Computed values

Calculations on orthorhombic AlIn₃Sr₄ in Pmm2 with r²SCAN yield a convex hull distance ΔE_hull of 29 meV per atom, an atomisation energy per atom of 2.71 eV atom⁻¹, a density of states at the Fermi level of 0.52 per eV per atom, a Sommerfeld parameter γ from the bare DOS at E_F of 9.76 mJ/(mol K²) and a mass density of 4.30 g/cm3.